First-principles data

wadsleyite-type Co₂SiO₄ was studied in r²SCAN+U and HSE06, where its highest polar longitudinal frequency equals 999 cm-1.

Within DFT-r2SCAN, triclinic SrLaTa₂O₃N₃ (P1) is found to have a highest polar longitudinal frequency of 964 cm-1.

Within DFT-r2SCAN, cubic Li₄Ga₃Si₃O₁₂Br (P4̄3n) is found to have a highest polar longitudinal frequency of 1010 cm-1.

Within DFT-r2SCAN, orthorhombic InP₄N₇ (Pmn2₁) is found to have a highest polar longitudinal frequency of 1358 cm-1.

MgAs2O4 (P42/mbc) was studied in DFT-r2SCAN, where its highest polar longitudinal frequency equals 830 cm-1.

Within r²SCAN and r²SCAN+rVV10, triclinic C₈H₁₁NO₇ (P1̄) is found to have a highest polar longitudinal frequency of 3766 cm-1.

Within DFT-r2SCAN, monoclinic Sr₄Zr₄O₁₁ (Pm) is found to have a highest polar longitudinal frequency of 779 cm-1.

orthorhombic Cs₃IO₅ (Cmcm) was studied in DFT-r2SCAN, where its highest polar longitudinal frequency equals 764 cm-1.

triclinic Cu₄Mo₅O₁₇ (P1̄) was studied in DFT-r2SCAN, where its highest polar longitudinal frequency equals 904 cm-1.

monoclinic Pt₂TeSe₃ (C2/m) was studied in r²SCAN and r²SCAN+rVV10, where its highest polar longitudinal frequency equals 221 cm-1.

anatase-type TaON was studied in DFT-r2SCAN, where its highest polar longitudinal frequency equals 848 cm-1.

CuAu-ordered InGaP₂ was studied in DFT-r2SCAN, where its highest polar longitudinal frequency equals 368 cm-1. Experiment gives Ga0.5In0.5P (R3m) a zone-centre LO phonon of 380 cm⁻¹ (film, GaP-like LO mode, spontaneously ordered alloy, approximate, Raman scattering).

Within r²SCAN and HSE06, orthorhombic FeAl₂ (Fddd) is found to have a highest polar longitudinal frequency of 413 cm-1.

tetragonal BaAg₂GeS₄ (I4̄2m) was studied in DFT-r2SCAN (remark: has imaginary modes), where its highest polar longitudinal frequency equals 409 cm-1.

Within r²SCAN+U and HSE06, SrZnNiF6 (P-31c) is found to have a highest polar longitudinal frequency of 488 cm-1.

Within r²SCAN and r²SCAN+rVV10, Mg2SiSe4 (I-42m) is found to have a highest polar longitudinal frequency of 461 cm-1.